First-principles data

At the r2SCAN+rVV10 level, Rb2(OH)Br (P2_1/m, no. 11) shows a magnetic moment of 0.00 μB per formula unit.
At the r2SCAN level, LaNbO4 (Cmc21) shows a total magnetic moment of 0.00 μB/formula unit.
According to PBEsol, Fe5Co2PtNi2 (P4mm, no. 99) (remark: another spin order may be lower) has a magnetic moment of 18.40 μB/formula unit.
According to r2SCAN, Hf2Co17 (R-3m, no. 166) has a total magnetic moment of 27.52 μB per formula unit.
At the PBE+U level, GdIr2Cd2Al8 (Cmcm, no. 63) shows a magnetic moment of 0.00 μB/formula unit.
According to HSE06+D3, La2CdSe4 (I-42d, no. 122) has a magnetic moment of 0.00 μB per formula unit.
According to r2SCANh, La4FeSb2S10 (Pbcm, no. 57) (remark: in its own antiferromagnetic order) has a total spin moment of 0.00 μB per formula unit.
According to r2SCAN+rVV10, zinc-blende BeSe (F-43m) has a magnetic moment per formula unit of 0.00 μB.
According to r2SCAN, FeAlSi (Fdd2) has a magnetic moment of 1.00 μB per formula unit.
According to r2SCANh, Mn2Al3Si3O11(OH)3 (P2_1/m, no. 11) (remark: in its own antiferromagnetic order) has a net magnetic moment of 0.00 μB/formula unit.
At the r2SCAN+U level, LiFe5O8 (lithium ferrite) (P4_332, no. 212) shows a net moment m per formula unit of 5.00 μ_B.
At the HSE06 level, Lu3GeV7WO24 (P1, no. 1) (remark: the magnetic order is undecided) shows a total spin moment per formula unit of 6.00 μB.
According to r2SCAN, AgAuBr2 (C2) has a total magnetic moment of 0.00 μB per formula unit.
According to r2SCAN, Li3CaY12O12N4 (Im-3m, no. 229) has a total spin moment of 0.00 μB per formula unit.
According to r2SCAN, Cu2PdGeO5 (Pmma) has a magnetic moment of 0.00 μB per formula unit.
At the r2SCAN+rVV10 level, Mn2TlAsTe (Ama2, no. 40) shows a total magnetic moment of 0.00 μB per formula unit.
According to r2SCAN, YZr2VO8 (P2/c, no. 13) has a net magnetic moment of 0.00 μB per formula unit.
According to r2SCAN+rVV10, Sr2LaY2Se4I2 (P-3m1, no. 164) has a total magnetic moment per formula unit of 0.00 μB.
According to r2SCAN+rVV10, TlAlSBr2 (Immm, no. 71) has a magnetic moment of 0.00 μB per formula unit.
At the r2SCAN+U+rVV10 level, BiNi3O6 (Pbcm, no. 57) (remark: the magnetic order is undecided) shows a magnetic moment per formula unit of 3.0 μB.
According to r2SCAN, AgMn(SeO3)2 (P-1) has a magnetic moment of 0.00 μB per formula unit.
At the r2SCAN level, Ba2Sm2Fe4O11 (P4/mmm, no. 123) (remark: 4f moments left out) shows a total magnetic moment of 0.00 μB/formula unit.
At the SCAN level, TiCoPtAl (F-43m, no. 216) shows a total magnetic moment of 1.99 μB per formula unit.
At the HSE06 level, AgSbO3 (silver antimonate) (R-3c, no. 167) shows a total magnetic moment of 0.00 μB per formula unit.
According to r2SCAN, Rb2Ti3CrO9 (C2/m) has a total magnetic moment of 0.00 μB/formula unit.
At the r2SCAN level, ZrRuSb (F-43m, no. 216) shows a total spin moment per formula unit of 0.00 μB.
At the r2SCAN level, Mn3WN4 (Pmn21) shows a magnetic moment per formula unit of 0.00 μB.
At the PBEsol level, Pt2Tl (P6/mmm, no. 191) shows a net magnetic moment of 0.00 μB/formula unit.
According to PBEsol, CsNiCl3-type rubidium cobalt trichloride (remark: other calculations of this phase find no net moment) has a total spin moment of 3.0 μB/formula unit.
At the r2SCAN level, KYMn2O6 (Pmc2_1, no. 26) shows a total magnetic moment of 0.00 μB/formula unit.
At the r2SCAN level, LiCuNp2O2Te2 (P-4m2, no. 115) shows a magnetic moment per formula unit of 0.00 μB.
At the r2SCAN level, Sr3Pb2O7 (Cmc2_1, no. 36) shows a net moment of 0.00 μB/formula unit.